DFT results

KOs2O6 in Fd-3m by HSE06 => net magnetic moment μ 0.03 μ_B/atom
trigonal CdPtF6 in P-31c, trigonal by r2SCAN => DOS effective mass m_d* of the conduction band 4.3 m₀, N_c at 300 K 2.2e+20 cm⁻³, E_CB2 − E_CB1 0.11 eV, valence-band hole effective mass 8.3 m₀, hole density-of-states effective mass 17 m₀, VB effective density of states at 300 K 1.7e+21 cm⁻³
hexagonal Na3Sb in P63/mmc, hexagonal by HSE06 + spin-orbit coupling => 600 K thermoelectric power (TEP) without doping -567 μV K⁻¹, 900 K thermoelectric power (TEP) without doping -388 μV K⁻¹
(010) monoclinic SrZn2F6 surface in C2/m, monoclinic, outermost layer SrZn2F6, subsurface SrZn2F6 by r2SCAN => position of filled surface states above the valence band edge 0.18 eV, scalar surface stress ½ Tr f (positive if tensile) 0.7 N/m
cubic Nb6RhSb in Pm-3, cubic by r2SCAN => ħω_p (intraband, unscreened) 2.94 eV, lowest bulk plasmon energy 20.40 eV, localised surface plasmon Q factor (−ε_1/ε_2) for 633 nm light 0.34, solar absorptance of an opaque sample 33 %, visible light transmittance of a 10 nm film 14 %, average interband contribution to Im(ε) in the 800–2500 nm range 63
ZrBi on a silicon(100) substrate by r2SCAN with HSE06 band edges (remark: this method failed its lab check) => Φ_Bn 0.26 eV, Φ_Bp 0.86 eV
tetragonal Sr2MnRhO6 in I4/m, tetragonal by r2SCAN+U => d ln M/d ln V 1.18, bulk modulus (K) 171 GPa
Na2BiSbSe4 in I-4m2 by r2SCAN+rVV10 shifted to the HSE06 gap => static refractive index n(0) 5.89, high-frequency relative permittivity 34.7, refractive index at 589 nm 3.51, long-wavelength birefringence 3.261, birefringence value (Δn) at λ = 589 nm 0.329, direct optical absorption onset E_onset at 1 μm⁻¹ 0.42 eV
tetragonal FeCoPdPt in I-4m2, tetragonal by r2SCAN => ħω_p (intraband, unscreened) 5.97 eV, lowest bare plasma energy over all polarisations 5.86 eV, localised surface plasmon Q factor (−ε_1/ε_2) for 633 nm light 0.20, solar absorptance of an opaque sample 35 %, visible light transmittance of a 10 nm film 14 %, width of the hyperbolic region 0.00 eV
rhombohedral MgNbO3 in R3c, rhombohedral, double counting: following, bands: r2scan, kelvin: 600 by r2SCAN+DMFT at 600 K => magnetic-ion character at the poorer band edge in DMFT, set to 0 if gapless or if a wide band determines the gap 0.00 %
orthorhombic Ca3FeN3 in Cmcm, orthorhombic by r2SCAN => per-atom electron population of the occupied Fe(3d) states 6.2, occupied Fe 3d band center relative to the valence band maximum -3.33 eV, per-atom electron population of the occupied N(2p) states 4.6, occupied N 2p band center relative to the valence band maximum -2.87 eV
LaPd2B2C in I4/mmm by r2SCAN => N_5d(E_F) of La in states/(eV·La atom) 0.53, N_4f(E_F) of La in states/(eV·La atom) 0.069, N_4d(E_F) of Pd in states/(eV·Pd atom) 0.30, N_2p(E_F) of B in states/(eV·B atom) 0.24, N_2p(E_F) of C in states/(eV·C atom) 0.041
rhombohedral Mg2Cd5STe6 in R3m, rhombohedral, -1.2% (0001) biaxial strain by PET-MAD-S 1.6 (machine-learned potential) => lowest optical phonon frequency at Γ (imaginary shown as negative) 15.37 cm^-1
orthorhombic MnIn2TeO8 in Cmmm, orthorhombic by r2SCAN+U and HSE06 => high-frequency relative permittivity 4.90, lattice contribution to the permittivity ε_latt 10.2, n 2.21, optical birefringence 0.416, sub-bandgap reflectance 0.143, optical polarizability 19.0 Å³ per formula unit
ScIn2Ga4AlAs8 in Pm by LDA (remark: doubtful: it includes the strain energy of another functional's geometry) => In3Ga4AlAs8–Sc3Ga4AlAs8 mixing energy (Pm endmembers as reference) 2.796 meV atom⁻¹
trigonal Nb2SSeTe2 in P3m1, trigonal, ordered P3m1 structure with 10% unlike-atom pairs by r2SCAN (remark: doubtful: it includes the strain energy of another functional's geometry) => relative energy taking the P3m1 atomic ordering with 0% unlike-species pairs as zero -1.945 meV atom⁻¹
cubic MgTaNi4 in F-43m, cubic by r2SCAN => real permittivity ε′ at 633 nm -3.3, imaginary part of the relative permittivity at 633 nm 22
tetragonal Li2MgCdAs2 in P-4m2, tetragonal by r2SCAN shifted to the HSE06 gap => calculated onset–gap separation (E_onset − E_gap) 0.06 eV, direct optical absorption onset E_onset at 10 μm⁻¹ 2.65 eV, optical absorption coefficient for vertical transitions at a wavelength of 589 nm 4.7 per μm, η_max of an ideal 0.5 μm thick solar cell (direct transitions only) 28.5 %
Y0.75Ca0.25PtGe2 in Immm, random alloy by r2SCAN => mean atomic volume 19.4 Å^3/atom
CaRu on a-HfO2 by r2SCAN with HSE06 band edges (remark: a learned potential made the glass; doubtful) => Φ_Bp 4.553 eV
tetragonal BaSm2FeS5 in I4/mcm, tetragonal by r2SCAN => ratio of bulk modulus to shear modulus 1.77, P-wave velocity V_P 4.78 km/s, shear sound velocity 2.71 km/s, average speed of sound 3.01 km/s, Debye characteristic temperature 316 K, κ_L,min 0.71 W/mK
orthorhombic Ti4CrMnInAl in Pmm2, orthorhombic, double counting: fixed, bands: pbesol, kelvin: 600 by PBEsol+DMFT at 600 K with a fixed double counting, paramagnetic => DMFT bandgap E_g in the PM phase 0.0 eV, DMFT quasiparticle mass enhancement m*/m_b 2.58, Sommerfeld coefficient γ per formula unit from DMFT 81.3 mJ/(mol K²), long-lived local magnetic moment (DMFT) 1.89 Bohr magnetons, equal-time local moment from DMFT 2.83 Bohr magnetons
Ca3SeO6 in R-3 by r2SCAN => ratio of bulk modulus to shear modulus 2.26, P-wave velocity V_P 7.06 km/s, shear sound velocity 3.72 km/s, average speed of sound 4.16 km/s, Debye characteristic temperature 526 K, κ_L,min 1.5 W/mK
hexagonal YAu2Ga3 in P6/mmm, hexagonal by HSE06 => calculated electronic band gap 0.00 eV